DFT results

According to DFT-r2SCAN, BaH$_2$SiP$_4$O$_{14}$ (No. 2) has a quadrupole coupling size (H) of 0.162 MHz, a highest NQR line (H) of 0.126 MHz, a field gradient Vzz (Si) of -0.45 ×10²¹ V/m² and a field gradient's asymmetry (Si) of 0.71.